Calculated properties

Crystal; Space group; Case; Functional; Remark; Spin polarization near E_F [%]
Ni2Cu3; Immm; +1% biaxial strain in the (100) plane; PBEsol; doubtful; -20.28